HSE06+SOC gives hexagonal GeSb4Te7 in P-3m1, #164 a ratio of electrical conductivity to relaxation time at 300 K without doping of 0.073 ×10¹⁸ per Ω m s and a ratio of electrical conductivity to relaxation time at 600 K without doping of 0.57 ×10¹⁸ per Ω m s.
r2SCAN+SOC predicts that NbFeP in Pnma (remark: The undoped crystal's own electrons and holes change the coefficient by 10 μV/K or more up to 10²¹ per cm³ at 300 K, up to 10²¹ at 600 K and up to 10²¹ at 900 K, and the second set's often at heavier doping and lower temperature too. Those values, of which some even have their sign reversed, hang on the overlap, and on giving electrons and holes the same relaxation time. r2SCAN can close a real gap) has a ratio of c-axis electrical conductivity to relaxation time at 300 K without doping of 64 ×10¹⁸ per Ω m s, a ratio of c-axis electrical conductivity to relaxation time at 600 K without doping of 64 ×10¹⁸ per Ω m s and a ratio of c-axis electrical conductivity to relaxation time at 900 K without doping of 65 ×10¹⁸ per Ω m s.
HSE gives DyCuSn in P63/mmc a ratio of electrical conductivity to relaxation time at 300 K without doping of 230 ×10¹⁸ per Ω m s, a ratio of electrical conductivity to relaxation time at 600 K without doping of 230 ×10¹⁸ per Ω m s and a ratio of electrical conductivity to relaxation time at 900 K without doping of 230 ×10¹⁸ per Ω m s.
r2SCAN+SOC predicts that Cu3AsSe3S in Cm (remark: The undoped crystal's own electrons and holes change the coefficient by 10 μV/K or more up to 10²¹ per cm³ at 300 K, up to 10²¹ at 600 K and up to 10²¹ at 900 K, and the second set's often at heavier doping and lower temperature too. Those values hang on the overlap, and on giving electrons and holes the same relaxation time. r2SCAN can close a real gap. HSE06 gives these bands no gap) has a ratio of electrical conductivity to relaxation time at 300 K without doping of 48 ×10¹⁸ per Ω m s, a ratio of electrical conductivity to relaxation time at 600 K without doping of 51 ×10¹⁸ per Ω m s and a ratio of electrical conductivity to relaxation time at 900 K without doping of 57 ×10¹⁸ per Ω m s.
HSE06+SOC gives Nb3S6Y in P63/mcm, #193 a ratio of electrical conductivity to relaxation time at 600 K without doping of 0.0014 ×10¹⁸ per Ω m s and a ratio of electrical conductivity to relaxation time at 900 K without doping of 0.039 ×10¹⁸ per Ω m s.
HSE06+SOC predicts that H4Li3Rh in Cmcm, #63 has a ratio of electrical conductivity to relaxation time at 600 K without doping of 0.0017 ×10¹⁸ per Ω m s and a ratio of electrical conductivity to relaxation time at 900 K without doping of 0.073 ×10¹⁸ per Ω m s.
HSE06+SOC gives NNbO2Sr in Ima2, #46 an undoped electrical conductivity over relaxation time along the a axis at 900 K of 0.0067 ×10¹⁸ per Ω m s, a ratio of b-axis electrical conductivity to relaxation time at 900 K without doping of 0.0024 ×10¹⁸ per Ω m s and a ratio of c-axis electrical conductivity to relaxation time at 900 K without doping of 0.00011 ×10¹⁸ per Ω m s.
HSE06+SOC predicts that Ge3IrLa in I4mm, #107 has a ratio of electrical conductivity to relaxation time at 300 K without doping of 300 ×10¹⁸ per Ω m s, a ratio of electrical conductivity to relaxation time at 600 K without doping of 300 ×10¹⁸ per Ω m s and a ratio of electrical conductivity to relaxation time at 900 K without doping of 300 ×10¹⁸ per Ω m s.